- Sc2O2(SeO3) (P-1): r2SCAN+rVV10 conventional cell volume (Z = 2) 210.1 Å³
- SrMg3Ag2 (P6/mmm): r2SCAN cell volume 434.7 Å³, number of formula units Z 3
- Ga$_2$AlSb$_3$ (No. 156): MACE-MPA-0 (machine-learned potential) volume of the unit cell (Z = 1) 179.0 Å³
- SrBaNa$_2$Sb$_2$ (No. 115): r2SCAN cell volume 235.5 Å³, number of formula units Z 1, volume per atom 39.25 Å³
- cubic AlLaO$_3$ (No. 221): PBE+D4 unit cell volume (Z = 1) 54.18 Å³, volume per atom 10.84 Å³
- TiTaC$_2$ (No. 123): WC unit-cell volume 42.11 Å³, number of atoms in the cell 4
- MoSi2-type Hf2Cu (I4/mmm): vdW-DF-C09 unit cell volume 108.2 Å³, number of formula units Z 2, volume per atom 18.03 Å³
- MgNb12InSi4C6 (P-6): r2SCAN unit cell volume (Z = 1) 347.8 Å³
- IrSrBa$_2$Se$_6$ (No. 225): PBEsol conventional cell volume (40 atoms) 1154 Å³
- Sr2HfTiO6 (P4/m): PBEsol cell volume 126.8 Å³, number of formula units Z 1, volume per atom 12.68 Å³
- HfVSi$_2$ (No. 47): PET-MAD-S 1.6 (machine-learned potential) cell volume 60.55 Å³, number of formula units Z 1
- ZrTiSn2Te8 (Cm): rev-vdW-DF2 unit cell volume 739.3 Å³, number of formula units Z 2
- NbPt2Se3Te3 (P3m1): rev-vdW-DF2 unit-cell volume 221.7 Å³, number of atoms in the cell 9, volume per atom 24.64 Å³
- ReMo$_2$V (No. 216): r2SCAN cell volume 236.0 Å³, number of formula units Z 4, volume per atom 14.75 Å³
- TiHfS$_4$ (No. 10): rev-vdW-DF2 unit cell volume 122.7 Å³, number of formula units Z 1
- Y2(OH)3F3 (P-6): r2SCAN+rVV10 cell volume (Z = 1) 111.3 Å³, volume per atom 10.12 Å³
- Cu$_2$SiO$_3$ (No. 36): PBEsol unit cell volume 311.9 Å³, number of formula units Z 4
- AgIr$_2$Ca$_2$ (No. 71): SCAN+rVV10 unit-cell volume (10 atoms) 208.1 Å³
- Ir$_7$Ru (No. 225): BEEF-vdW volume of the conventional unit cell (Z = 4) 465.0 Å³
- In$_4$Au$_3$Co (No. 164): HSE06 volume of the conventional unit cell 168.2 Å³, number of atoms in the cell 8, volume per atom 21.02 Å³
- SiSnGe$_2$O$_8$ (No. 10): PBEsol cell volume 116.3 Å³, number of formula units Z 1
- Ga$_2$BeHf (No. 123): PBEsol unit cell volume 58.64 Å³, number of formula units Z 1
- NbTl$_2$SCl$_5$ (No. 107): HSE06 cell volume (Z = 2) 514.4 Å³, volume per atom 28.58 Å³
- Sb$_3$AlN$_3$P (No. 156): SOGGA (remark: doubtful: it relaxed to a cell whose proportions differ from the given one's by over 8%) volume of the conventional unit cell (8 atoms) 142.2 Å³
- Ni$_5$Zr (No. 65): EAM (force field) unit cell volume (12 atoms) 144.5 Å³
- Fe$_{12}$Th (No. 65): r2SCAN unit cell volume (26 atoms) 364.5 Å³
- SrO$_2$ (No. 205): r2SCAN volume of the conventional unit cell 190.6 Å³, number of atoms in the cell 12
- ScBiO$_3$ (No. 161): WC unit cell volume (hexagonal axes, 30 atoms) 404.1 Å³
- ZnVSrF$_6$ (No. 149): HSE06 unit cell volume (9 atoms) 132.0 Å³, volume per atom 14.67 Å³
- PdNiPt$_2$Hf$_4$Ge$_4$ (No. 8): PBEsol unit cell volume (24 atoms) 438.0 Å³
- SrMgZn2H4F4 (Cmmm): PBEsol conventional cell volume 285.2 Å³, number of atoms in the cell 24
- FeMnBa$_2$O$_5$ (No. 39): r2SCAN volume of the conventional unit cell (36 atoms) 509.4 Å³, volume per atom 14.15 Å³